* TaB contact to β-Ga₂O₃(2̄01): DFT (r2SCAN) interfacial energy 0.63 J/m²
* Fd-3m ScNi2(111) on Pnnm CrB4(001): r2SCAN+rVV10 work of separation W_sep 4.53 J/m², shortest interatomic distance across the interface 1.97 Å, contact potential across the interface 0.03 eV
* Pt₂Cu₃ in R3̄m, +2.4% equibiaxial strain in (0001): DFT (r2SCAN) lowest optical phonon frequency at Γ (imaginary shown as negative) 48.94 cm-1
* LiZr₂Ta₂C₃O₂ in R3̄m: DFT (r2SCAN) volumetric mass density 9.06 g/cc, decomposition energy (negative if stable) 44 meV per atom, energy of cohesion 7.40 eV per atom, D(E_F) 0.27 per eV per atom
* ErZnTl in P63/mmc: DFT (r2SCAN) average Bader charge of Er 1.51 e, average Bader charge of Zn -0.27 e, average Bader charge of Tl -1.23 e
* Ca₃Ir₄Si₄ in I4̄3m: DFT (r2SCAN) C_abs/V of a small sphere in water (400–700 nm) 20 μm²/μm³, C_abs/V of a small sphere in water (700–1350 nm) 7.7 μm²/μm³
* Cu₂GaSnTe₄ in I4̄2m: r2SCAN+rVV10 (remark: metallic, and in good metals electrons carry most of the heat) K/G 4.30, longitudinal speed of sound 3.35 km s⁻¹, transverse sound velocity 1.41 km s⁻¹, Debye-averaged speed of sound 1.60 km s⁻¹, Debye temperature 154 K, minimum lattice thermal conductivity κ_min 0.36 W/mK
* La₄N₂Se₃ in C2/c, V_N, growth conditions most conducive to defect formation: r2SCAN+rVV10 with HSE06 band edges (remark: further charges may be stable) E_form at the VBM (q = +3) -4.06 eV, E_form at the VBM (q = +2) -2.99 eV, E_form at the VBM (q = +1) -0.90 eV